Simulation summary

At the PET-OMAD-S (machine-learned potential) level, MoRe in Cmm2, No. 35 shows a unit cell volume of 179.8 Å³ and a number of atoms in the cell of 12.
At the r2SCAN level, CdNiO3 in R-3, No. 148 shows a unit cell volume (hexagonal axes, 30 atoms) of 325.8 Å³.
According to LDA, CsScS2 in P-3m1, No. 164 has a volume of the conventional unit cell of 96.25 Å³ and a number of atoms in the cell of 4.
According to r2SCAN, FeHf7Zr8O32 in I-42m has a unit-cell volume (Z = 2) of 1080 Å³.
At the r2SCAN+rVV10 level, KSr2Cr4P4 in C2/m shows a volume of the conventional unit cell of 972.0 Å³, a number of atoms in the cell of 44 and a volume per atom of 22.09 Å³.
At the r2SCAN level, MnFe3 in Cmmm, No. 65 (remark: doubtful) shows a unit cell volume (Z = 2) of 80.33 Å³.
At the r2SCAN level, heideite (FeTi2S4) shows a conventional cell volume (Z = 2) of 237.0 Å³.
At the r2SCAN+D4 level, Cu2AlBSe4 in I-4 shows a unit cell volume (Z = 2) of 303.6 Å³.
At the SevenNet-0 (machine-learned potential) level, α-cristobalite SiO2 in P4_12_12, No. 92 shows a unit cell volume of 184.4 Å³ and a number of atoms in the cell of 12.
At the r2SCAN level, low-pressure Mg3BN3 shows a unit cell volume (Z = 2) of 173.2 Å³.
At the r2SCAN level, LaNiPdP2 in P4/nmm shows a volume of the conventional unit cell (Z = 2) of 166.0 Å³.
At the revTPSS level, Ta2V3Mo in R-3m, No. 166 shows a conventional cell volume (hexagonal axes, 18 atoms) of 274.5 Å³.
According to r2SCAN, RbAlSe2O8 in P-3m1, No. 164 has a cell volume (Z = 1) of 190.5 Å³.
According to PBEsol, V3W in Cmcm, No. 63 has a volume of the unit cell (Z = 4) of 218.9 Å³.
At the r2SCAN level, As9Se4S2 in P-1, No. 2 shows a conventional cell volume (15 atoms) of 344.4 Å³ and a volume per atom of 22.96 Å³.
At the PBEsol level, Ba2PdAg3Ga4 in P-4m2, No. 115 shows a volume of the unit cell (Z = 1) of 221.4 Å³ and a volume per atom of 22.14 Å³.
At the MACE-MPA-0 (machine-learned potential) level, La2Pt8NiPd in P6_3/mmc, No. 194 shows a volume of the conventional unit cell of 447.8 Å³ and a number of atoms in the cell of 24.
According to optB86b-vdW, HfBi in P4/nmm, No. 129 has a cell volume (Z = 2) of 102.3 Å³.
According to LDA, ZnAs2Te in R3m has a unit-cell volume (hexagonal axes) of 294.9 Å³ and a number of atoms in the cell of 12.
At the r2SCAN level, Sr3Li2Zn2As4 in P-3m1, No. 164 shows a conventional cell volume of 254.4 Å³, a number of atoms in the cell of 11 and a volume per atom of 23.12 Å³.
According to PBEsol, shandite-type Ni3In2Se2 has a unit cell volume (hexagonal axes) of 348.2 Å³ and a number of atoms in the cell of 21.
At the r2SCAN level, LiIr2O4 in P2/m, No. 10 shows a cell volume (7 atoms) of 78.89 Å³.
According to SevenNet-l3i5 (machine-learned potential), Sn2Te5 in C2/m, No. 12 has a unit cell volume of 487.7 Å³, a number of formula units Z of 2 and a volume per atom of 34.84 Å³.
According to r2SCAN, Cu2ZnGa2S5 in C2221 has a unit cell volume of 751.2 Å³, a number of atoms in the cell of 40 and a volume per atom of 18.78 Å³.
At the r2SCAN level, SrRu2SiBi2 in P4/nmm shows a unit cell volume of 268.1 Å³ and a number of atoms in the cell of 12.
According to PBEsol, Ti3Fe in P6_3/mmc, No. 194 has a volume of the conventional unit cell (Z = 2) of 117.6 Å³.
At the r2SCAN level, Pt5CuBe in P4/mmm, No. 123 shows a unit cell volume of 99.05 Å³, a number of atoms in the cell of 7 and a volume per atom of 14.15 Å³.
According to HSE06, LaSnSbO6 in P-31c has a volume of the conventional unit cell (Z = 2) of 256.4 Å³.
At the PBEsol+SOC level, Ba2GeTe2F2 in P-4m2, No. 115 shows a unit cell volume (Z = 1) of 197.9 Å³.
At the PBE level, Y2Hf5O13 in P1, No. 1 shows a volume of the unit cell (20 atoms) of 243.4 Å³.
At the r2SCAN+rVV10 level, C12H21ClO3Sn2 in P-1 shows a unit cell volume (78 atoms) of 787.0 Å³ and a volume per atom of 10.09 Å³.
According to PET-OMat-S (machine-learned potential), c-BP has a conventional cell volume (8 atoms) of 93.92 Å³.